DFT results

PBE+D3(BJ) gives silver indium oxide (AgInO2) in P4mm a unit-cell volume of 56.50 Å³, a number of atoms in the cell of 4 and a volume per atom of 14.12 Å³.
HSE06+D3 gives LuYMg2O4F2 in R3m a unit cell volume (hexagonal axes) of 372.6 Å³, a number of formula units Z of 3 and a volume per atom of 12.42 Å³.
r2SCAN+rVV10 predicts that α-potassium tetrabromozincate has a volume of the unit cell of 447.4 Å³ and a number of atoms in the cell of 14.
DFT (PBEsol) predicts that SrCoSi in P4/nmm has a volume of the conventional unit cell of 131.3 Å³ and a number of atoms in the cell of 6.
DFT (r2SCAN) gives cubic zirconium nitride a conventional cell volume of 96.44 Å³, a number of atoms in the cell of 8 and a volume per atom of 12.05 Å³.
DFT-LDA gives SrMg2SnSi in I4mm a unit cell volume of 240.7 Å³ and a number of formula units Z of 2.
DFT (PBEsol) gives Sr2Cu3O5 in Immm a unit cell volume (Z = 2) of 245.0 Å³.
DFT (r2SCAN) gives NaInTe2 in I-42d a unit-cell volume (Z = 4) of 613.8 Å³.
DFT (PBEsol) gives CoCu in Cmmm a conventional cell volume (Z = 2) of 43.80 Å³.
DFT (PBEsol) gives C3GeSi6 in R3m a unit cell volume (hexagonal axes, Z = 3) of 414.4 Å³.
PET-OMat-S (machine-learned potential) gives Na4AlGaF10 in C2/m a unit-cell volume of 424.2 Å³ and a number of formula units Z of 2.
DFT (r2SCAN) gives ZrTiZn4 in F-43m a cell volume V of 376.6 Å³ and a number of formula units Z of 4.